Simulation summary

Formula, Functional, Conduction band lineup (second layer measured from the first layer) [eV], Valence band lineup (first layer measured from the second layer) [eV], Calculated bandgap of the first layer [eV], Calculated bandgap of the second layer [eV]
"In0.5625Al0.4375As0.0625P0.9375/GaAs, (001) orientation, at the in-plane lattice constant of GaAs", HSE06+SOC, -0.236, -0.646, 2.186, 1.304